Simulation summary

LDA predicts that Ge at the Si position (Ge$_{Si}$) in SrIrSi in P2$_{1}$3, no. 198 (1/8 substitution) (remark: doubtful: it includes the strain energy of another functional's geometry) has a substitutional energy of 0.4 eV. r2SCAN+D3(BJ) gives a Be substitutional (Be$_{S}$) (site 1 of 2) in elemental sulfur (S) in P3$_{2}$, no. 145 (1/27 substitution) a substitutional energy of -0.1 eV. r2SCAN gives Be at the Al position (Be$_{Al}$) in Nb$_{2}$AlC MAX phase in P6$_{3}$/mmc, no. 194 (1/8 substitution) a substitutional energy of 1.4 eV. PBEsol predicts that Sb at the Te position (Sb$_{Te}$) (site 2 of 7) in ordered Sn$_{0.375}$Ge$_{0.625}$Se$_{0.125}$Te$_{0.875}$ in P1, no. 1 (1/14 substitution) (remark: doubtful) has a substitutional energy of 0.5 eV. SG4 predicts that Pb at the As position (Pb$_{As}$) in beta-arsenic(III) telluride (1/14 substitution) (remark: doubtful: it includes the strain energy of another functional's geometry) has a substitutional energy of 0.1 eV. r2SCAN predicts that Hg at the Al position (Hg$_{Al}$) (site 4 of 6) in IrPtNi$_{4}$Al$_{6}$ in P1, no. 1 (1/18 substitution) has a substitutional energy of 2.5 eV. r2SCAN+rVV10 predicts that Mg at the Mn position (Mg$_{Mn}$) (next to 4 Co and 4 Mn) in Mn$_{2}$CoAl in F$\bar{4}$3m, no. 216 (1/16 substitution) (remark: doubtful: the run may have ended in a false, metastable or unconverged electronic or spin state) has a substitutional energy of 0.7 eV. r2SCAN predicts that Cu at the Zn position (Cu$_{Zn}$) in ordered Cd$_{0.8}$Zn$_{0.2}$O in R3m, no. 160 (1/4 substitution) has a substitutional energy of 2.4 eV. BEEF-vdW predicts that Sn at the Mn position (Sn$_{Mn}$) in full-Heusler MnCo$_{2}$Ge (1/8 substitution) (remark: doubtful: it includes the strain energy of another functional's geometry) has a substitutional energy of 2.0 eV. r2SCAN+rVV10 predicts that Al substituting for Hg in HgCr2Se4 in I41/amd (1 in 4) (remark: doubtful: it includes the strain energy of another functional's geometry) has a substitutional energy of -1.2 eV. PBEsol gives Cd at the Al position (Cd$_{Al}$) in Nb$_{6}$WAl in Pm$\bar{3}$, no. 200 (1/4 substitution) a substitutional energy of 1.4 eV. PBEsol gives Cu at the Ni position (Cu$_{Ni}$) (next to 3 Fe and 9 Ni) in FeCo$_{3}$Ni$_{8}$ in P$\bar{3}$1m, no. 162 (1/24 substitution) a substitutional energy of 0.2 eV. r2SCAN predicts that O at the S position (O$_{S}$) in chalcopyrite CuBS$_{2}$ (1/16 substitution) has a substitutional energy of -1.6 eV. r2SCAN predicts that Hg at the Al position (Hg$_{Al}$) in Mg$_{4}$AlSn in P4/mmm, no. 123 (1/4 substitution) has a substitutional energy of -0.9 eV. PBEsol predicts that Pd at the Si position (Pd$_{Si}$) in FeSi-type ruthenium monosilicide in P2$_{1}$3, no. 198 (1/16 substitution) has a substitutional energy of 3.0 eV. BEEF-vdW gives As at the Se position (As$_{Se}$) (site 2 of 3) in ZrPt$_{2}$S$_{3}$Se$_{3}$ in P3m1, no. 156 (1/12 substitution) a substitutional energy of 0.7 eV. PET-MAD-S 1.6 (machine-learned potential) predicts that Na at the Ca position (Na$_{Ca}$) in Ba$_{2}$CaTaO$_{6}$ in C2/m, no. 12 (1/4 substitution) has a substitutional energy of 5.3 eV. r2SCAN predicts that Al at the B position (Al$_{B}$) in yttrium hexaboride (YB$_{6}$) in Pm$\bar{3}$m, no. 221 (1/24 substitution) has a substitutional energy of 3.7 eV. AM05 predicts that Bi substituting for Si in FeSi in Pm-3m (1 in 16) (remark: doubtful: it includes the strain energy of another functional's geometry) has a substitutional energy of 6.0 eV. r2SCAN+SOC gives Nb at the Hf position (Nb$_{Hf}$) (site 1 of 2) in Hf$_{4}$TaSe$_{10}$ in P$\bar{1}$, no. 2 (1/8 substitution) (remark: doubtful: it includes the strain energy of another functional's geometry) a substitutional energy of 2.1 eV. HSE06 gives Bi substituting for As in CdAs2 in I4122 (1 in 16) (remark: doubtful: it includes the strain energy of another functional's geometry) a substitutional energy of 0.5 eV.